compound & symmetry & case & functional & remark & result \\
\hline
A-site-ordered perovskite Ru4Cu3CaO12 & - & - & DFT-r2SCAN & - & ε_1 at 633 nm 4.3 \\
Ga3Nd3Ge2O10S3 & No. 190 & - & AM05 & - & mean atomic volume 15.2 Å³ per atom \\
zinc tin antimonide (ZnSnSb2) & No. 122 & (110) face & r2SCAN+rVV10 & - & surface energy 0.66 J/m2 \\
hafnium tin oxide (Hf3SnO8) & No. 3 & point defect Sn_i, at the chemical potential limit most favorable to the defect & r2SCAN with HSE06 band edges & further charges may be stable & defect formation energy of the +4 charge state for E_F at the valence band edge -7.96 eV; defect formation energy of the +3 charge state for E_F at the valence band edge -4.18 eV; defect formation energy of the +2 charge state for E_F at the valence band edge -1.32 eV; defect formation energy of the +1 charge state for E_F at the valence band edge 3.21 eV; defect formation energy of the 0 charge state for E_F at the valence band edge 7.05 eV \\
Co3AlO6 & C2/m & - & r2SCAN+U & - & Drude plasma energy ħΩ_p 0.72 eV; rms Fermi velocity ⟨v_F²⟩^(1/2) 1.29 ×10⁵ m/s; product of resistivity and mean free path 130 ×10⁻¹⁶ Ω m²; minimum unscreened plasma frequency 0.21 eV; max. plasma freq. 1.02 eV; product of resistivity and electron mean free path along the most favourable axis 66.0 ×10⁻¹⁶ Ω m² \\
ZrNbSe2Te2 & P3m1 & - & PBEsol+DMFT & - & maximum dynamically screened moment of a d shell in the paramagnetic state 0.284 μ_B; largest instantaneous d-shell magnetic moment 1.769 μ_B; QP mass enhancement 1.153 \\
CeBr2F & No. 160 & - & r2SCAN+rVV10 & - & effective mass of electrons in the (001) plane 33 mₑ \\
KP2TeO8 & P-3 & - & DFT-r2SCAN & - & tellurium site moment 0.14 μ_B \\
ordered HfVGe0.5Si0.5 & No. 99 & - & DFT-r2SCAN & - & EFG tensor eigenvalue V_zz for V 0.71 ×10²¹ V/m²; quadrupole asymmetry parameter for vanadium 0.58; V quadrupolar coupling constant C_Q (absolute value) 0.891 MHz; highest V NQR frequency 0.184 MHz; EFG tensor eigenvalue V_zz for Ge -0.16 ×10²¹ V/m²; quadrupole asymmetry parameter for germanium 0.00 \\
V2CSe2 & No. 164 & - & r2SCAN+rVV10 & - & reflectivity for light of wavelength 450 nm 47 %; reflectivity for light of wavelength 550 nm 47 %; reflectivity for light of wavelength 633 nm 45 %; reflectivity for light of wavelength 650 nm 45 % \\
intermetallic Y2Zn2Cu & No. 12 & - & PET-OMat-S (machine-learned potential) & - & VRH shear modulus G 18.97 GPa; E_Hill 51.90 GPa; Poisson's ratio ν_H in the Hill approximation 0.368; longitudinal acoustic velocity (polycrystalline average) 3.918 km s⁻¹; transverse wave speed c_T in a polycrystalline solid 1.792 km s⁻¹; elastic Debye temperature θ_D 218.2 K \\
SrCsH2F & No. 123 & under an applied pressure of 0.5 GPa & DFT (LDA) & - & calculated energy band gap 2.15 eV \\
GeC & No. 160 & - & DFT-PBEsol & - & lowest optical phonon frequency at Γ (imaginary shown as negative) 77.66 cm-1; mean high-frequency relative permittivity 8.070; polarization-averaged long-wavelength refractive index 2.841; double refraction (n_e − n_o) 0.029 \\
CsCdMnCl6 & C2 & - & r2SCAN+U+rVV10 & - & energy above the hull (EAH) 59 meV/atom; mass density 3.01 g/cm3 \\
LiZrCoGe & F-43m & - & DFT-r2SCAN & - & energy above the hull (EAH) 30 meV/atom; cohesive energy per atom 4.47 eV per atom; mass density 7.03 g/cm3 \\
Rb4H2IBr & No. 10 & - & r2SCAN+rVV10 & - & mean atomic volume 35.4 Å³ per atom \\
silver gold germanide (AgAu5Ge) & No. 123 & - & DFT-r2SCAN & - & elastic modulus c11 145 GPa; elastic modulus c12 103 GPa; elastic modulus c13 114 GPa; elastic modulus c33 154 GPa; elastic modulus c44 25.6 GPa; elastic modulus c66 10.6 GPa \\
C4H8AgN3S & No. 11 & - & r2SCAN+rVV10 & - & shortest N–H bond length 1.01 Å; shortest C–H bond length 1.09 Å; shortest C–N bond length 1.17 Å; shortest C–S bond length 1.72 Å; shortest Ag–C bond length 2.06 Å; shortest Ag–N bond length 2.35 Å \\
Zr2CN & No. 166 & point defect He_i & DFT-r2SCAN & - & binding energy E_b of one inserted He atom -3.79 eV; ΔV on adding one He atom 5.3 Å³; change in total magnetic moment of the cell on adding one He atom 0.00 μ_B \\
intermetallic VCoAl & No. 63 & - & DFT-r2SCAN & - & 3d-projected electron count per V site in the occupied bands 4.0; DOS-weighted average of E − E_F over occupied V 3d states -1.73 eV; 3d-projected electron count per Co site in the occupied bands 8.0; DOS-weighted average of E − E_F over occupied Co 3d states -2.07 eV; 3p-projected electron count per Al site in the occupied bands 2.4; DOS-weighted average of E − E_F over occupied Al 3p states -3.82 eV \\
RbPt5Ge3 & Cmcm & - & DFT-r2SCAN & - & total magnetic moment per atom 0.00 μB per atom \\
copper gallium telluride (CuGa5Te8) & No. 111 & temperature: 600, bands: hse06, carriers: holes, doping: 19 & perturbation theory (r2SCAN) & - & ion-clamped dielectric constant passed to AMSET 10.7 \\
TiTaSb & I4/mmm & (001) surface, 7.1 Å film & BEEF-vdW & - & density of states within about 0.2 eV of the Fermi energy 0.737 states/eV per atom \\
zinc nickel oxide (Zn5NiO6) & No. 12 & - & evGW0@r2SCAN & - & calculated energy band gap 2.67 eV \\
ordered Na0.5Li0.5ZnH3 & No. 15 & - & r2SCAN shifted to the HSE06 gap & - & static index of refraction (electronic only) 1.81; electronic contribution to the dielectric constant 3.28; 589 nm refractive index 1.86; optical birefringence (λ → ∞) 0.068; birefringence (λ = 589 nm) 0.081; Abbe no. 22 \\
intermetallic NbRu (110) surface & No. 123 & NbRu-terminated, with NbRu beneath & DFT-r2SCAN & - & m_loc of the uppermost Ru sites 0.00 μ_B \\
Ti2FeNiPt2Ga2 & P-4m2 & - & DFT-r2SCAN & - & avg. Bader vol. (Ti) 9.3 Å³; avg. Bader vol. (Fe) 13.0 Å³; avg. Bader vol. (Ni) 13.3 Å³; avg. Bader vol. (Pt) 21.0 Å³; avg. Bader vol. (Ga) 12.5 Å³ \\
intermetallic Sr2Ag3Al4Sn & No. 115 & - & DFT-r2SCAN & - & reflectivity for light of wavelength 450 nm 54 %; reflectivity for light of wavelength 550 nm 58 %; reflectivity for light of wavelength 633 nm 57 %; reflectivity for light of wavelength 650 nm 56 % \\
strontium palladium neptunium selenide (SrPdNpSe3) & No. 11 & - & DFT-HSE06 & - & calculated energy band gap 0.00 eV \\
W4Nb5CsSi18N36 & No. 38 & - & DFT-r2SCAN & - & shear modulus 42 GPa; Young's modulus (Y) 107 GPa \\
Tl3Ga9O2S13 & P-6 & - & DFT-r2SCAN & signs depend on the cell's orientation & second-harmonic generation coefficient d22 -7.03 pm/V; second-harmonic generation coefficient d11 2.34 pm/V \\
cubic TiEuO3 & - & - & r2SCAN0 & - & formation energy -3.48 eV per atom \\